Computed values

compound & symmetry & method & vibrational entropy S$_{vib}$ at T = 50 K [J/(mol K)] & vibrational entropy S$_{vib}$ at T = 100 K [J/(mol K)] & vibrational entropy S$_{vib}$ at T = 200 K [J/(mol K)] & vibrational entropy S$_{vib}$ at T = 298 K [J/(mol K)] & vibrational entropy S$_{vib}$ at T = 600 K [J/(mol K)] & vibrational entropy S$_{vib}$ at T = 1000 K [J/(mol K)] \\
\hline
Ba$_5$P$_9$ & No. 43 & r2SCAN+rVV10 & 78 & 200 & 379 & 503 & 735 & 911 \\